First-principles data

PET-OMat-S (machine-learned potential) predicts that Cs2PbSnI6 (P4/m) has a cell volume (10 atoms) of 497.5 Å³. r2SCAN+rVV10 predicts that germanium selenide (GeSe) (Cmcm, no. 63) has a cell volume of 181.8 Å³ and a number of atoms in the cell of 8. MACE-MPA-0 (machine-learned potential) gives In5P4Sb (Imm2) a cell volume of 564.6 Å³, a number of formula units Z of 2 and a volume per atom of 28.23 Å³. r2SCAN gives Ti2W2N3 (I4/mmm) a cell volume (14 atoms) of 149.4 Å³. SCAN+rVV10 gives CaSnSe2 (P4/mmm) a cell volume (Z = 1) of 105.8 Å³. r2SCAN gives IrRh (P4/mmm, no. 123) a cell volume of 28.03 Å³ and a number of formula units Z of 1. r2SCAN+U predicts that RbCr$_{3}$O$_{8}$ (C2/m, no. 12) has a cell volume of 374.4 Å³ and a number of atoms in the cell of 24. PBEsol predicts that zirconia (ZrO$_{2}$) (P4$_{2}$/nmc, no. 137) has a cell volume (Z = 2) of 66.59 Å³. HSE03 predicts that AlTa$_{2}$W$_{5}$ (Pm, no. 6) has a cell volume of 129.8 Å³ and a number of formula units Z of 1. r2SCAN gives Th3Al2 (P4/mbm) a cell volume of 275.2 Å³, a number of formula units Z of 2 and a volume per atom of 27.52 Å³. HSE06 gives MgBe$_{5}$S$_{2}$Te$_{4}$ (P3m1, no. 156) a cell volume (12 atoms) of 253.7 Å³. r2SCAN gives Li8ZrO6 (R-3) a cell volume (hexagonal axes) of 397.8 Å³ and a number of atoms in the cell of 45.